anti-K2NiF4-type Sr4P2O was studied in the Wannier-Mott model (on r2SCAN's masses and permittivity), where its theoretical binding energy of the exciton associated with the optical gap equals 0.06 eV.
Within the Wannier-Mott model (on r2SCAN's masses and permittivity), La3CrN5 (I4/mcm) (remark: by the Wannier-Mott model) is found to have a theoretical binding energy of the exciton associated with the optical gap of 0.07 eV.
Within the Wannier-Mott model (on r2SCAN's masses and permittivity), LiBaP (P-6m2) is found to have a theoretical binding energy of the exciton associated with the optical gap of 0.03 eV.
Within the Wannier-Mott model (on r2SCAN's masses and permittivity), Ba2Ag2Te3 (R-3m) (remark: by the Wannier-Mott model) is found to have a theoretical binding energy of the exciton associated with the optical gap of 0.05 eV.